{"compound": "PbBi2SnO6 (lead bismuth tin oxide)", "space_group": "P4/mmm", "method": "PET-OMat-S (machine-learned potential)", "cell volume (10 atoms) [Å³]": 166.7, "volume per atom [Å³]": 16.67}
{"compound": "Sr2ZrTiO6 (strontium zirconium titanium oxide)", "space_group": "P4mm", "method": "SevenNet-0 (machine-learned potential)", "cell volume (10 atoms) [Å³]": 137.2}
{"compound": "HfTiSi2 (hafnium titanium silicide)", "space_group": "Pmc21", "method": "DFT-PBEsol", "cell volume (8 atoms) [Å³]": 125.6}
{"compound": "Ba3In2O6 (barium indium oxide)", "space_group": "I4/mmm", "method": "DFT-PBEsol", "cell volume (22 atoms) [Å³]": 375.8}
{"compound": "Cd2Zn2S3Te", "space_group": "R3m", "method": "SOGGA", "cell volume (hexagonal axes) [Å³]": 567.3, "number of formula units Z": 3}
{"compound": "Sr4Cd5La", "space_group": "P4/mmm", "method": "DFT-r2SCAN", "cell volume (Z = 1) [Å³]": 323.8, "volume per atom [Å³]": 32.38}
{"compound": "Sc3AlO (scandium aluminum oxide)", "space_group": "Pmmm", "method": "rev-vdW-DF2", "cell volume (Z = 1) [Å³]": 85.06}
{"compound": "Sn2BiGaSe2S3", "space_group": "Cm", "method": "PET-OMat-S (machine-learned potential)", "cell volume (18 atoms) [Å³]": 497.3, "volume per atom [Å³]": 27.63}
{"compound": "Ba5SrS3I6", "space_group": "Cm", "method": "HSE06+D3", "cell volume (30 atoms) [Å³]": 1271}
{"compound": "Hf2Zr2O", "space_group": "P4/mmm", "method": "SevenNet-0 (machine-learned potential)", "cell volume (5 atoms) [Å³]": 91.97, "volume per atom [Å³]": 18.39}
{"compound": "AlSBr", "space_group": "R3m", "method": "rev-vdW-DF2", "cell volume (hexagonal axes, 9 atoms) [Å³]": 221.8, "volume per atom [Å³]": 24.64}
{"compound": "Si2CO2", "space_group": "R3m", "method": "r2SCAN+rVV10", "cell volume (hexagonal axes, 15 atoms) [Å³]": 146.1}